Calculated properties

formula & space group & theory & result \\
\hline
rubidium cobalt trichloride (RbCoCl3) & P6$_{3}$/mmc & r²SCAN+U+rVV10 & vibrational entropy at 50 K 30.5 J/(mol K); vibrational entropy at 100 K 77.5 J/(mol K); vibrational entropy at 200 K 148.0 J/(mol K); vibrational entropy at 298 K 194.5 J/(mol K); vibrational entropy at 600 K 279.5 J/(mol K); vibrational entropy at 1000 K 342.5 J/(mol K) \\
NaCr3O8 & C2/m & r²SCAN+U & vibrational entropy at 50 K 17 J/(mol K); vibrational entropy at 100 K 59 J/(mol K); vibrational entropy at 200 K 151 J/(mol K); vibrational entropy at 298 K 228 J/(mol K); vibrational entropy at 600 K 400 J/(mol K); vibrational entropy at 1000 K 541 J/(mol K) \\
KBaB$_{5}$O$_{9}$ & P2$_{1}$/c & DFT-r2SCAN & vibrational entropy at 50 K 21 J/(mol K); vibrational entropy at 100 K 67 J/(mol K); vibrational entropy at 200 K 157 J/(mol K); vibrational entropy at 298 K 235 J/(mol K); vibrational entropy at 600 K 427 J/(mol K); vibrational entropy at 1000 K 605 J/(mol K) \\
Ho2Cu(SO4)2(TeO3)2 & P-1 & DFT-r2SCAN & vibrational entropy at 50 K 36 J/(mol K); vibrational entropy at 100 K 122 J/(mol K); vibrational entropy at 200 K 286 J/(mol K); vibrational entropy at 298 K 420 J/(mol K); vibrational entropy at 600 K 714 J/(mol K); vibrational entropy at 1000 K 962 J/(mol K) \\
mercury(II) molybdate (HgMoO4) & C2/c & DFT-r2SCAN & vibrational entropy at 50 K 18.6 J/(mol K); vibrational entropy at 100 K 49.8 J/(mol K); vibrational entropy at 200 K 103.8 J/(mol K); vibrational entropy at 298 K 145.2 J/(mol K); vibrational entropy at 600 K 234.0 J/(mol K); vibrational entropy at 1000 K 306.6 J/(mol K) \\
Ag$_{2}$BeSnSe$_{4}$ & I$\bar{4}$2m & r²SCAN+rVV10 & vibrational entropy at 50 K 63.2 J/(mol K); vibrational entropy at 100 K 136.8 J/(mol K); vibrational entropy at 200 K 244.0 J/(mol K); vibrational entropy at 298 K 316.0 J/(mol K); vibrational entropy at 600 K 449.6 J/(mol K); vibrational entropy at 1000 K 550.4 J/(mol K) \\
melilite-type Nd$_{2}$Be$_{2}$SiO$_{7}$ & - & DFT-r2SCAN & vibrational entropy at 50 K 8 J/(mol K); vibrational entropy at 100 K 38 J/(mol K); vibrational entropy at 200 K 112 J/(mol K); vibrational entropy at 298 K 181 J/(mol K); vibrational entropy at 600 K 346 J/(mol K); vibrational entropy at 1000 K 486 J/(mol K) \\
YTOS (Y2Ti2O5S2) & I4/mmm & DFT-r2SCAN & vibrational entropy at 100 K 52 J/(mol K); vibrational entropy at 200 K 148 J/(mol K); vibrational entropy at 298 K 230 J/(mol K); vibrational entropy at 600 K 400 J/(mol K); vibrational entropy at 1000 K 535 J/(mol K) \\
Sr$_{2}$Np$_{2}$O$_{7}$ & P2$_{1}$/m & DFT-r2SCAN & vibrational entropy at 50 K 23 J/(mol K); vibrational entropy at 100 K 78 J/(mol K); vibrational entropy at 200 K 185 J/(mol K); vibrational entropy at 298 K 270 J/(mol K); vibrational entropy at 600 K 442 J/(mol K); vibrational entropy at 1000 K 578 J/(mol K) \\
K$_{2}$Ni$_{3}$S$_{4}$ & Fddd & DFT-r2SCAN & vibrational entropy at 50 K 30.6 J/(mol K); vibrational entropy at 100 K 90.9 J/(mol K); vibrational entropy at 200 K 197.1 J/(mol K); vibrational entropy at 298 K 274.5 J/(mol K); vibrational entropy at 600 K 423.0 J/(mol K); vibrational entropy at 1000 K 536.4 J/(mol K) \\
PrRh2Ge2 & I4/mmm & DFT-r2SCAN & vibrational entropy at 50 K 16.0 J/(mol K); vibrational entropy at 100 K 56.5 J/(mol K); vibrational entropy at 200 K 124.5 J/(mol K); vibrational entropy at 298 K 170.0 J/(mol K); vibrational entropy at 600 K 254.5 J/(mol K); vibrational entropy at 1000 K 318.0 J/(mol K) \\
lithium arsenide (Li3As) & P6$_{3}$/mmc & DFT-r2SCAN & vibrational entropy at 50 K 6.0 J/(mol K); vibrational entropy at 100 K 24.0 J/(mol K); vibrational entropy at 200 K 63.2 J/(mol K); vibrational entropy at 298 K 94.8 J/(mol K); vibrational entropy at 600 K 158.8 J/(mol K); vibrational entropy at 1000 K 208.4 J/(mol K) \\